{"formula": "ZnH2Se2O8", "sg": "P2_1/c", "case": "(011) facet, outermost layer O (out of H2O), subsurface O, Se, 2 H (out of H2O) and 2 O", "xc": "DFT-r2SCAN", "specific surface energy [J/m²]": 0.21}
{"formula": "Ca2Au3In5", "sg": "Cmc2_1", "case": "(110) facet", "xc": "r2SCAN+rVV10", "specific surface energy [J/m²]": 1.03}
{"formula": "CsCl-type FeCo", "case": "(210) facet", "xc": "DFT-r2SCAN", "specific surface energy [J/m²]": 2.94}
{"formula": "Cu4InB6Se6", "sg": "R-3", "case": "(10-11) facet", "xc": "DFT-r2SCAN", "specific surface energy [J/m²]": 0.35}
{"formula": "Ca2In", "sg": "Pnma", "case": "(100) facet", "xc": "DFT-r2SCAN", "specific surface energy [J/m²]": 0.63}
{"formula": "MgB2C2", "sg": "Pnnm", "case": "(010) facet", "xc": "DFT-r2SCAN", "specific surface energy [J/m²]": 1.51}
{"formula": "Ti3VMo", "sg": "P21/m", "case": "(10-3) surface", "xc": "DFT-r2SCAN", "specific surface energy [J/m²]": 2.16}
{"formula": "tetrataenite (FeNi)", "case": "(110) facet, 8.7 Å film", "xc": "DFT-PBEsol", "specific surface energy [J/m²]": 2.74}
{"formula": "MgOsB2", "sg": "Pnma", "case": "(101) surface", "xc": "DFT-r2SCAN", "specific surface energy [J/m²]": 1.86}
{"formula": "Mg2Ga", "sg": "Pnma", "case": "(013) facet", "xc": "DFT-r2SCAN", "specific surface energy [J/m²]": 0.74}
{"formula": "CdGa15As15Po", "sg": "Cm", "case": "(310) facet", "xc": "DFT-r2SCAN", "specific surface energy [J/m²]": 0.54}
{"formula": "SrNi2P4", "sg": "Fddd", "case": "(001) facet, outermost layer a half-occupied layer of Sr, subsurface 2 P", "xc": "DFT-r2SCAN", "specific surface energy [J/m²]": 0.83}
{"formula": "NbNiAl", "sg": "Amm2", "case": "(213) surface", "xc": "DFT-r2SCAN", "specific surface energy [J/m²]": 2.40}
{"formula": "SrPd4As2", "sg": "Cmmm", "case": "(150) facet", "xc": "DFT-r2SCAN", "specific surface energy [J/m²]": 0.91}
{"formula": "RbGaSb4", "sg": "Pnma", "case": "(001) facet", "xc": "r2SCAN+rVV10", "specific surface energy [J/m²]": 0.54}
{"formula": "Cd2OS", "sg": "I-42d", "case": "(110) facet, 3.9 Å film", "xc": "DFT-PBEsol", "remark": "doubtful: this method may have relaxed the cell to another structure than the given one", "specific surface energy [J/m²]": 0.44}
{"formula": "ScPt2B", "sg": "P6222", "case": "(10-10) surface", "xc": "DFT-r2SCAN", "specific surface energy [J/m²]": 1.90}
{"formula": "NaCl-type yttrium bismuthide", "case": "(100) facet", "xc": "DFT-r2SCAN", "specific surface energy [J/m²]": 0.54}
{"formula": "Sr2CaMg3", "sg": "P4/mmm", "case": "(110) facet, 5.7 Å film", "xc": "DFT-PBEsol", "specific surface energy [J/m²]": 0.54}
{"formula": "Al3SiP2ON7", "sg": "Pm", "case": "(10-2) facet", "xc": "DFT-r2SCAN", "remark": "may be polar", "specific surface energy [J/m²]": 2.21}
{"formula": "MnGaAl2", "sg": "P4_2/mnm", "case": "(112) facet", "xc": "DFT-r2SCAN", "remark": "perhaps lowered by a distortion", "specific surface energy [J/m²]": 1.36}
{"formula": "BaSrMgP2", "sg": "Cmc2_1", "case": "(130) facet", "xc": "r2SCAN+rVV10", "specific surface energy [J/m²]": 0.73}
{"formula": "BiCuPdS3", "sg": "P212121", "case": "(010) surface, ending in BiCuPdS3 over BiCuPdS3, pattern: 2 of 2 that end so", "xc": "DFT-r2SCAN", "specific surface energy [J/m²]": 0.66}
{"formula": "RuAl6", "sg": "Cmcm", "case": "(110) facet, outermost layer Al, subsurface 2 Al", "xc": "DFT-r2SCAN", "specific surface energy [J/m²]": 1.36}